First-principles data

PaH2Cl2 (R-3m, no. 166) / HSE06 / highest Pa on-site moment magnitude within atom-centered spheres 0.70 μ_B
half-Heusler IrNbGe / r2SCAN / max. polar LO freq. 265 cm^-1
KCaF3 (Pnma) / r2SCAN / incompressibility 53 GPa
NpCdK2S4 (P2/m, no. 10) / r2SCAN+rVV10 / magnetization M 0.00 μ_B/atom